We ran r2SCAN+rVV10 on a-Ga10Ge15Se75 (at.%) (remark: a learned potential made the glass; this method failed its lab check; its conductivities tend to be low) and found that its harmonic (Allen-Feldman) thermal conductivity at 100 K is 0.124 W/(m K), its harmonic (Allen-Feldman) thermal conductivity at 150 K is 0.132 W/(m K), its harmonic (Allen-Feldman) thermal conductivity at 200 K is 0.135 W/(m K), its harmonic (Allen-Feldman) thermal conductivity at 250 K is 0.137 W/(m K), its harmonic (Allen-Feldman) thermal conductivity at 400 K is 0.139 W/(m K) and its harmonic (Allen-Feldman) thermal conductivity at 500 K is 0.140 W/(m K).
We ran r2SCAN+rVV10 on a-(SiO2)0.461(Al2O3)0.184(B2O3)0.132(MgO)0.224 (remark: a learned potential made the glass; this method failed its lab check; its conductivities tend to be low) and found that its harmonic (Allen-Feldman) thermal conductivity at 100 K is 0.436 W/(m K), its harmonic (Allen-Feldman) thermal conductivity at 150 K is 0.626 W/(m K), its harmonic (Allen-Feldman) thermal conductivity at 200 K is 0.759 W/(m K), its harmonic (Allen-Feldman) thermal conductivity at 250 K is 0.854 W/(m K), its harmonic (Allen-Feldman) thermal conductivity at 400 K is 1.01 W/(m K) and its harmonic (Allen-Feldman) thermal conductivity at 500 K is 1.07 W/(m K).